Simulation summary

Y-Pd-Sn compound YPd15Sn4 (space group P4/mmm, tetragonal)
functional: r²SCAN
mean Bader effective charge Q_B of Y: 1.73 e
mean Bader effective charge Q_B of Pd: -0.35 e
mean Bader effective charge Q_B of Sn: 0.87 e

Eu-Sn compound Eu2Sn (space group P63/mmc, hexagonal)
functional: r²SCAN
nearest-neighbour Eu–Sn distance: 3.22 angstrom
smallest europium–europium separation d_min: 3.60 angstrom

Pm-3m NiAl(110) on I4/mmm Bi2O2Se(103)
functional: r2SCAN+rVV10
minimum distance across the interface d_min: 1.81 angstrom

Ag2AmBr8 (silver americium bromide) (space group C2/m, monoclinic)
functional: r2SCAN+rVV10
formation energy: -0.75 eV/atom

ZnB2GeN4 (space group I-42m, tetragonal)
functional: N12
Voigt–Reuss–Hill shear modulus: 181.3 GPa
aggregate Young's modulus Y (VRH): 442.8 GPa
c11: 412.4 GPa
c12: 166.6 GPa
c13: 180.3 GPa

Zr-Ta-Nb compound ZrTaNb14 (space group Cmmm, orthorhombic)
functional: r²SCAN
ħω_p (intraband, unscreened): 6.71 eV
smallest principal Drude plasma energy ħω_p: 6.00 eV
position of the lowest plasmon resonance: 10.45 eV
plasmonic quality factor −ε_1/ε_2 at 633 nm: 0.24
percentage of solar radiation absorbed by an opaque slab: 30 %
visible light transmittance of a 10 nm film: 25 %

Sc(O2)(PO4) (space group P21/c, monoclinic)
functional: HSE
calculated E_gap: 4.52 eV

Nb-Co-Ga compound Nb2Co3Ga (space group P63/mmc, hexagonal)
functional: r²SCAN
magnetization: 0.91 T
spin polarization of the density of states at the Fermi level: -10 %